According to DFT (r2SCAN), ZnFe₈Nb₃ [P3m1] (remark: not the ground state) has a magnetic moment of 13.75 μB/formula unit.

According to DFT (r2SCAN), IrTlRbF₆ [P3̄1c] has a magnetic moment of 0.00 μB/formula unit.

At the DFT (r2SCAN) level, Mn₄CoN₄ [I4/m] shows a magnetic moment of 0.00 μB/formula unit.

According to DFT-PBEsol, Pt₅Si₃ [Amm2] has a magnetic moment of 0.00 μB/formula unit.

At the hybrid DFT (HSE06) level, Sn₂FeMn [Fm3̄m] (remark: another spin order may be lower) shows a magnetic moment of 7.17 μB/formula unit.

According to r²SCAN+rVV10, Al₄CdP₄Se [Cm] has a magnetic moment of 0.00 μB/formula unit.

According to DFT (r2SCAN), BeIr₅Mg₂B₂ [P4/mbm] has a magnetic moment of 0.00 μB/formula unit.

According to r²SCAN+rVV10, Ti₄ScP₅ [R3̄m] has a magnetic moment of 0.00 μB/formula unit.